Calculated properties

compound, space group, case, functional, remark, result
tetragonal Ga6RhBa, P4/mmm, -, r2SCAN, -, "absorption cross section per particle volume (C_abs/V) for a small sphere immersed in water, 400 to 700 nm 17 μm²/μm³; absorption cross section per particle volume (C_abs/V) for a small sphere immersed in water, 700 to 1350 nm 4.9 μm²/μm³"
GaGeTe(0001) [R-3m]/Mg4Nb2O9(0001) [P-3c1] interface, -, -, r2SCAN+rVV10, -, work of separation 0.394 J/m2; minimum distance across the interface d_min 3.04 Å; interfacial dipole energy 0.303 eV
Ba(IO3)2·H2O, C2/c, -, r2SCAN, -, electron effective mass in a direction tilted 3 degrees from the c axis 0.51 m_0; conduction-band effective mass 3° off the bc-plane normal 1.5 m_0; electron effective mass along b 4.1 m_0
triclinic CaAs2P, P-1, -, r2SCAN, -, stiffness matrix element C11 78.2 GPa; stiffness matrix element C12 23.6 GPa; stiffness matrix element C13 23.3 GPa; stiffness matrix element C22 114 GPa; stiffness matrix element C23 27.3 GPa; stiffness matrix element C33 105 GPa
tetragonal Rb2SeI2Cl4, I4/m, self-trapped electron, r2SCAN+rVV10, -, energy gain upon self-trapping 0.26 eV; depth of the level below the bottom of the conduction band 1.27 eV; structural distortion energy ΔE_dist 1.01 eV
triclinic SrFe2P4O14, P-1, T = 300 K, r2SCAN+U, -, median free path ℓ of the phonons that carry heat 8.2 nm; median group velocity vg of the heat carriers 2.8 km s⁻¹; median heat-carrier lifetime 3.0 ps
cubic AlCuY2, Fm-3m, -, rSCAN, -, volume 22.6 Å^3/atom
RbSmS2(0001) [R-3m]/MoTe2(0001) [P63/mmc] interface, -, -, r2SCAN+rVV10, -, work of separation 0.219 J/m2; minimum distance across the interface d_min 3.69 Å; interfacial dipole energy -2.23 eV
orthorhombic BiP5O14, Pnma, -, r2SCAN, -, enthalpy of formation -2.17 eV atom⁻¹
NaC3O3N3H3Cl, P63/mmc, -, r2SCAN, -, electron band mass 2.70 m_0
triclinic MoNdO4Br, P-1, "v(Nd), on the 2i (0.14, 0.13, 0.73) site", r2SCAN with HSE06 band edges, 4f levels left out, (+/-) charge transition level above the VBM 0.44 eV; (+/-) charge transition level below the CBM 2.62 eV; (-/2-) charge transition level above the VBM 1.41 eV; (-/2-) charge transition level below the CBM 1.66 eV; (2-/3-) charge transition level above the VBM 1.63 eV; (2-/3-) charge transition level below the CBM 1.44 eV
rhombohedral Pd4BaO8, R-3m, -, r2SCAN, -, enthalpy of formation -0.87 eV atom⁻¹